Computed values

r2SCAN+rVV10 gives C12H12N2O3 (space group P-1) a bulk elastic modulus of 16 GPa.
r2SCAN+rVV10 shifted to the HSE06 gap gives KPdInCl6 (space group P312) a RI at 589 nm (polarization ⊥ c) of 1.87 and an index of refraction for c-polarized light (589 nm) of 1.81.
DFT-r2SCAN gives CaNbO3 (space group Pnma) an ε_2^inter(3 eV) of 0.10 and an ε_2^inter(5 eV) of 1.8.
DFT-r2SCAN gives CrMnIr6 (space group P-6m2) a volume of 13.8 A^3/atom.
r2SCAN+rVV10 predicts that Ca3TeSe2 (space group P-3m1) has a bulk elastic modulus of 49 GPa.
DFT-HSE06 predicts that MgHfZrIn3 (space group I4/mmm) has a volume of 22.0 A^3/atom.
r2SCAN+U gives SrVO3 (space group P-1) a magnetic transition temperature from mean-field theory (MFT) of 155 K, a Curie-Weiss temperature θ_CW of -118 K, a width of the magnon spectrum of 49 meV, a maximum magnon propagation speed of 16 km/s and a magnon velocity (minimum) of 2.7 km/s.
DFT-r2SCAN predicts that the (10-1) surface of Er6BeS5 (space group C2/m) has a specific surface energy of 0.84 J m⁻².
HSE06 + SOC predicts that CB electrons in Ga8As7N (space group F-43m) has a maximum S²σ/τ at room temperature of 3.5 ×10¹⁰ W/(m K² s), a maximum S²σ/τ at 600 K of 5.5 ×10¹⁰ W/(m K² s) and a maximum S²σ/τ at 900 K of 8.0 ×10¹⁰ W/(m K² s).
HSE06 + SOC gives electrons in Rb3AlO3 (space group C2/m) a Seebeck coefficient (1e+18 cm⁻³ doping, 300 K) of -374 μV/K, a Seebeck coefficient (1e+19 cm⁻³ doping, 300 K) of -186 μV/K and a Seebeck coefficient (1e+20 cm⁻³ doping, 300 K) of -55 μV/K.
DFT-HSE06 predicts that Ag2CdGeTe3S (space group Cm) (ordered Cm structure with 50% unlike-atom pairs) has a density ρ of 5.653 g/cc, an average nearest-neighbor distance of 2.515 Å, a cell parameter a of 12.10 Å, a b lattice parameter of 8.948 Å, a c of 8.856 Å and a lattice angle β of the conventional cell of 91.33 deg.
DFT-r2SCAN gives Co5Ir3 (space group C2/c) an elastic stiffness constant C46 of -4.9 GPa.
DFT-r2SCAN predicts that Ca3Pd4P4 (space group Pmmm) has a calcium 3d density of states at the Fermi energy per eV per calcium atom of 0.16, a palladium 4d density of states at the Fermi energy per eV per palladium atom of 0.26 and a phosphorus 3p density of states at the Fermi energy per eV per phosphorus atom of 0.32.
DFT-r2SCAN gives UPd2Sn (space group Pnma) a largest on-site spin moment (sphere-integrated) of 2.31 Bohr magnetons and an energy difference E_non-AM − E_AM between the most stable non-altermagnetic and altermagnetic orders of -4.5 meV per magnetic atom.
a dielectric-dependent hybrid + SOC predicts that the junction between AgNbO3 and PbTiO3 (substrate: AgNbO3(001)) (remark: this method failed a lab check: barrier for electrons) has an E_c(PbTiO3) - E_c(AgNbO3) of 0.454 eV.
OFR2 gives Sr2Pt4AgSb3 (space group P-4m2) a volume of 22.4 A^3/atom.